Calculated properties

HSEsol run on tetragonal LiMg2AlTe4 (I-4, tetragonal) finished: total magnetic moment = 0.00 μB per formula unit
r2SCAN run on orthorhombic Mn5P2Se2 (Pccm, orthorhombic) finished: magnetic moment = 0.00 μB per formula unit
HSE06 run on tetragonal CrSb2 (I4/mcm, tetragonal) finished: total spin moment = 3.56 μB per formula unit
r2SCAN run on tetragonal Y2Co3P4 (P-4m2, tetragonal) finished: net moment = 0.70 μB per formula unit